Simulation summary

Task: estimate the r2SCAN+rVV10 with HSE06 band edges result for Fm-3m Al(100) on R-3m CdCN2(01-12) (remark: this method failed a lab check: a barrier's change between two metals on one substrate).
Answer: φBn 1.31 eV and φBp 2.29 eV

Q: What does r2SCAN+U give for trigonal Ba3MnGe2O8 (P-3m1, #164)?
A: The minimum germanium–oxygen bond distance d_min is 1.72 Å, the minimum manganese–oxygen bond distance d_min is 2.19 Å and the minimum barium–oxygen bond distance d_min is 2.46 Å.

Q: What does r2SCAN give for tetragonal ScZrCu2 (P4/mmm, #123)?
A: The density of states at the Fermi energy is 0.67 per eV per atom.

Task: estimate the r2SCAN+D3(BJ) result for Sb on the Ti site in monoclinic HfTiSe3Te (P2_1/m, #11) (1 in 4).
Answer: ΔE_sub 3.05 eV